* AlInZnTeSe3 [P1, #1]: r²SCAN+rVV10 bulk modulus K 41 GPa
* NiFeTi6 [I4/mmm, #139]: r2SCAN formation enthalpy -0.11 eV/atom